Computed values

Formula, Symmetry, Theory, Remark, Result
TiMnIrNi, No. 47, r2SCAN-L, not the ground state, net moment 3.69 μB per formula unit
Ra2GdPaO6, Fm-3m, r²SCAN, -, net moment 7.0 μB/formula unit
CeGa, No. 63, GGA-PBEsol, -, magnetic moment per formula unit 0.91 μB
Li5Yb2PbBi2, No. 107, r2SCAN+rVV10, the magnetic order is undecided, magnetic moment per formula unit 0.00 μB
CoNi4Cu3, No. 35, LDA, another spin order may be lower, total spin moment 3.20 μB per formula unit
NaVO2, No. 12, HSE, -, total magnetic moment 0.00 μB/formula unit
GdPt4In, No. 216, r²SCAN, -, total magnetic moment per formula unit 7.09 μB
Hg3Sb2O2F12, No. 166, r2SCAN+rVV10, -, net moment per formula unit 0.00 μB
VBiAl2O6, No. 146, r²SCAN, another spin order may be lower, magnetic moment 2.0 μB per formula unit
CrSCl, Pmmn, HSE, -, magnetic moment 3.0 μB per formula unit
NaNpI6, No. 148, r2SCAN+rVV10, -, magnetic moment per formula unit 0.00 μB
KEuPSe4, No. 11, HSEsol, -, magnetic moment 7.0 μB per formula unit
zirconium dialuminide, No. 227, r²SCAN, -, total magnetic moment 0.00 μB per formula unit
Ba2Ag5Al5, No. 38, r²SCAN, -, magnetic moment 0.00 μB per formula unit
BaBi2O4, No. 12, r²SCAN, -, net moment 0.00 μB/formula unit
Ta5VBi2, No. 140, r2SCAN+rVV10, -, total spin moment 0.00 μB per formula unit